InK2Br3 (I4/mmm) / vdW-DF-cx / volume of the conventional unit cell 425.8 Å³ / number of formula units Z 2
ZnCu2B2S5 (C2) / HSE06 hybrid DFT / volume of the unit cell (20 atoms) 344.6 Å³
CrCuK4S4 (I222) / DFT-LDA / cell volume V 474.3 Å³ / number of formula units Z 2 / volume per atom 23.72 Å³
W3HfO8 (C2/m) / DFT (PBE) / unit-cell volume 280.9 Å³ / number of atoms in the cell 24
scheelite WSrO4 / PET-OMAD-S (machine-learned potential) / volume of the unit cell 346.1 Å³ / number of formula units Z 4
TiCaSiO5 (C2/c) / DFT-LDA / cell volume (Z = 4) 354.6 Å³
ordered Mg0.4Zn0.2Cd0.4S0.4Te0.6 (Cm) / r2SCAN meta-GGA / conventional cell volume 574.3 Å³ / number of atoms in the cell 20
ordered Ga0.75Al0.25P0.5As0.5 (R3m) / PET-MAD-S 1.6 (machine-learned potential) / unit cell volume (hexagonal axes, 24 atoms) 516.8 Å³ / volume per atom 21.53 Å³
Ga4Al4P3As5 (Cm) / r2SCAN+D3(BJ)-ATM / unit cell volume (32 atoms) 693.2 Å³
Bi2Sn2Mg (Cmc2_1) / DFT (PBEsol) / unit cell volume 568.2 Å³ / number of formula units Z 4 / volume per atom 28.41 Å³
SrBa2Sb2 (P-3m1) / DFT-LDA / volume of the unit cell 198.8 Å³ / number of formula units Z 1
NbTaS8 (P422) / DFT (PBEsol) / volume of the unit cell 183.9 Å³ / number of formula units Z 1
SnPb2S3 (Pmmn) / r2SCAN meta-GGA / cell volume (12 atoms) 318.7 Å³
Pt3IrSr2As4 (P-4m2) / r2SCAN meta-GGA / cell volume (10 atoms) 197.1 Å³
BiK5O (Immm) / r2SCAN+rVV10 / volume of the unit cell (Z = 2) 471.2 Å³
TlZnLi5 (R3m) / r2SCAN meta-GGA / unit cell volume (hexagonal axes) 361.6 Å³ / number of atoms in the cell 21 / volume per atom 17.22 Å³
Ag3PTe4 (Pmn21) / r2SCAN meta-GGA / unit-cell volume (Z = 2) 486.6 Å³
MnCo (Pnma) / MACE-MPA-0 (machine-learned potential) / cell volume V 84.74 Å³ / number of atoms in the cell 8
BaPbF6 (R-3) / PET-MAD-S 1.6 (machine-learned potential) / unit cell volume (hexagonal axes, 24 atoms) 361.9 Å³ / volume per atom 15.08 Å³
InAgRb2Cl6 double perovskite (Fm-3m) / revPBE+D3(BJ) / unit cell volume 1144 Å³ / number of formula units Z 4
loellingite FeAs2 / r2SCAN meta-GGA / cell volume V 89.98 Å³ / number of atoms in the cell 6 / volume per atom 15.00 Å³
RbCl3 (P-1) / PET-OMat-S (machine-learned potential) / volume of the conventional unit cell (Z = 2) 345.7 Å³
Li5Ti3Ge2O20B5 (P2_1/m) / r2SCAN meta-GGA / volume of the unit cell (70 atoms) 660.1 Å³
Au2CaO4 (I4_1/a) / r2SCAN meta-GGA / conventional cell volume (28 atoms) 365.7 Å³